DFT results

Formula	Symmetry	System	Functional	Remark	Substitution energy [eV]
Ga2S2Te	#109	Sn-on-Te substitution, 1 in every 6 substituted	r²SCAN+D3(BJ)	doubtful: it includes the strain energy of another functional's geometry	1.89
Pd3Se8	#148	Cu-on-Pd substitution, 1 in every 9 substituted	r2SCAN	-	0.53